| Compound | Space group | System | experiment | Theory | Result |
|---|---|---|---|---|---|
| BaCuN | P42/mmc | - | - | HSE | computed widest gap near the Fermi level 0.279 eV; computed gap between filled and empty levels 0.279 eV |
| Ga2InP3 | P2, monoclinic | V_Ga (q = 0) (site 2 of 3), 24-atom cell | - | GGA-PBEsol | computed widest gap near the Fermi level 0.657 eV; computed gap between filled and empty levels 0.000 eV |
| MgHg6Te7 | Cm | - | - | CAM-B3LYP | computed widest gap near the Fermi level 2.295 eV; computed gap between filled and empty levels 2.295 eV |
| Cd7Se3Te4 | R3m, rhombohedral | - | - | HSE | computed widest gap near the Fermi level 1.041 eV; computed gap between filled and empty levels 1.041 eV |
| Rb4SeTe | R-3m, rhombohedral | V_Rb (q = 0) (4-fold site), 24-atom cell | - | HSE | computed widest gap near the Fermi level 2.342 eV; computed gap between filled and empty levels 0.000 eV; net spin moment of the cell 1 μB; largest spin moment on one atom 0.201 μB |
| Ga2Se2Te | I4_1md, tetragonal | Sn_Ga, 1 in 16 | - | HSE | computed widest gap near the Fermi level 1.310 eV; computed gap between filled and empty levels 0.000 eV |
| In5CuS4Se4 | P-42m, tetragonal | Sb_Se, 1 in 8 | In5CuS4Se4 (phase not stated): band gap 1.3 eV (film, spray-pyrolysed) | HSE | computed widest gap near the Fermi level 1.004 eV; computed gap between filled and empty levels 0.000 eV |
| SnMnNa2Se4 | I-4, tetragonal | - | - | PBEsol+U | computed widest gap near the Fermi level 1.316 eV; computed gap between filled and empty levels 1.316 eV |
| Sc2ZnO4 | Fd-3m | Ga substituting for Sc, 1 in 8 | - | HSE | computed widest gap near the Fermi level 4.974 eV; computed gap between filled and empty levels 4.974 eV |
| chalcopyrite MgGeAs2 | - | Bi_As, 1 in 16 | - | GGA-PBEsol | computed widest gap near the Fermi level 0.529 eV; computed gap between filled and empty levels 0.529 eV |
| SnZrS3Se | Cm, monoclinic | V_S (q = 0) (site 3 of 3), 36-atom cell | - | r2SCAN+rVV10 | computed widest gap near the Fermi level 0.305 eV; computed gap between filled and empty levels 0.000 eV |
| RbKMg2H6 | P4/mmm | Ba substituting for K, 1 in 4 | - | v2-sregTM | computed widest gap near the Fermi level 2.550 eV; computed gap between filled and empty levels 0.000 eV |
| Bi2Ca4O | I4/mmm, tetragonal | - | - | B1WC | computed widest gap near the Fermi level 1.643 eV; computed gap between filled and empty levels 1.643 eV |
| MgCaBaTe3 | Cmcm, orthorhombic | - | - | rev-vdW-DF2 | computed widest gap near the Fermi level 1.481 eV; computed gap between filled and empty levels 1.481 eV |
| Ga5InSe5S | Cm, monoclinic | Se_i (q = 0), 36-atom cell | - | HSE06+D3(BJ) | computed widest gap near the Fermi level 1.775 eV; computed gap between filled and empty levels 1.775 eV |
| AlHg2CuS4 | I-4, tetragonal | - | - | B3PW91 | computed widest gap near the Fermi level 1.646 eV; computed gap between filled and empty levels 1.646 eV |
| Al4Ga4AsSb7 | P1, triclinic | Ga_Al (q = 0) (site 4 of 4), 32-atom cell | - | r²SCAN | computed widest gap near the Fermi level 0.634 eV; computed gap between filled and empty levels 0.634 eV |
| GdNaSe2 | R-3m, rhombohedral | S_Se, 25% S | - | GGA-PBEsol | computed widest gap near the Fermi level 1.319 eV; computed gap between filled and empty levels 1.319 eV |
| ZnGeO3 ilmenite | - | Co_Ge, 1 in 8 | - | GAM | computed widest gap near the Fermi level 1.449 eV; computed gap between filled and empty levels 0.459 eV |
| GaLiRb2F6 | R-3m, rhombohedral | Cd_Ga (site 2 of 2), 1 in 4 | - | HISS | computed widest gap near the Fermi level 7.762 eV; computed gap between filled and empty levels 0.000 eV; net spin moment of the cell 1 μB; largest spin moment on one atom 0.208 μB |
| Nb2Mo3S7Se3 | - | neutral S vacancy (site 6 of 7) in a sheet, 30-atom cell | - | HSE | computed widest gap near the Fermi level 0.790 eV; computed gap between filled and empty levels 0.193 eV |
| Bi3InTe6 | Cmc21 | - | - | HSE | computed widest gap near the Fermi level 0.814 eV; computed gap between filled and empty levels 0.814 eV |
| SrHgAs2O7 | P-1 | - | - | HSE | computed widest gap near the Fermi level 3.211 eV; computed gap between filled and empty levels 3.211 eV |
| Al3GaSb4 | Pmm2, orthorhombic | Te_Sb (next to 3 Al and 1 Ga), 1 in 16 | - | r2SCAN+D3(BJ)-ATM | computed widest gap near the Fermi level 1.106 eV; computed gap between filled and empty levels 0.000 eV |